DFT results

1. Lu3ZrAs4 (Cmmm, #65): PET-OMat-S (machine-learned potential) volume of the unit cell 356.7 Å³, number of formula units Z 2
2. Li4NiPdGe2 (P-4m2, #115): r2SCAN meta-GGA cell volume V 102.7 Å³, number of formula units Z 1
3. Ti6Ga2S (Fm-3m): optB88-vdW volume of the unit cell 612.4 Å³, number of atoms in the cell 36
4. Hf3Ti4N7 (Immm, #71): PET-OMat-S (machine-learned potential) cell volume V (28 atoms) 297.1 Å³
5. B2 MgAg (Pm-3m): WC unit cell volume 35.50 Å³, number of atoms in the cell 2
6. Y3GaTe6 (Cmc21, #36): r2SCAN meta-GGA cell volume (40 atoms) 1309 Å³
7. RbBiF4 (R-3m, #166): SevenNet-0 (machine-learned potential) volume of the unit cell (hexagonal axes) 339.5 Å³, number of formula units Z 3
8. Cr3Ir (Pm-3n, #223): r2SCAN0 volume of the unit cell 118.0 Å³, number of formula units Z 2